Simulation summary

rhombohedral CoNi$_3$Pd$_4$ in R3m was studied in DFT-PBEsol, where its unit-cell volume (hexagonal axes, Z = 3) equals 305.2 Å³ and its volume per atom equals 12.72 Å³.